CaPtO3 (space group Cmcm) by r²SCAN -> unit cell volume (20 atoms) 230.2 Å³
YVSe4 (space group I41/a) by PET-OMAD-S (machine-learned potential) -> unit cell volume (Z = 4) 577.8 Å³
Pb4S3Te (space group Amm2) by r²SCAN -> unit cell volume 463.1 Å³, number of formula units Z 2
Mg5Se4Te (space group R3m) by r2SCAN+rVV10 -> unit cell volume (hexagonal axes) 822.2 Å³, number of formula units Z 3
ZrPtP2Cl2 (space group P2/m) by r²SCAN -> unit cell volume (Z = 1) 124.8 Å³, volume per atom 20.81 Å³
C2H7ClN4O4S (space group P-1) by r2SCAN+D3(BJ) -> unit cell volume 392.3 Å³, number of atoms in the cell 38
defect chalcopyrite CdIn2Te4 by PBEsol -> unit cell volume 482.7 Å³, number of formula units Z 2
Hg7S5SeTe (space group R3m) by PBEsol -> unit cell volume (hexagonal axes, Z = 3) 1143 Å³
ReI3 (space group Pmmn) by r2SCAN+rVV10 -> unit cell volume 541.9 Å³, number of formula units Z 4
Sr3IrO6 (space group Ia-3) by r2SCAN+rVV10 -> unit cell volume 1252 Å³, number of atoms in the cell 80, volume per atom 15.65 Å³
In3TaS4 (space group I-43m) by PBEsol -> unit cell volume (Z = 2) 418.2 Å³
MgTeO4 (space group P21/c) by r²SCAN -> unit cell volume (12 atoms) 133.8 Å³
Ti2AgCu3 (space group P3m1) by EAM (force field) -> unit cell volume 90.82 Å³, number of formula units Z 1, volume per atom 15.14 Å³
Ag2TaNbO6 (space group R3) by MACE-MPA-0 (machine-learned potential) -> unit cell volume (hexagonal axes) 380.4 Å³, number of formula units Z 3
SrRh2Sb2 (space group P4/nmm) by r²SCAN -> unit cell volume (10 atoms) 221.2 Å³, volume per atom 22.12 Å³
ζ′-Au5Sn by r2SCAN-L -> unit cell volume (hexagonal axes) 341.4 Å³, number of atoms in the cell 18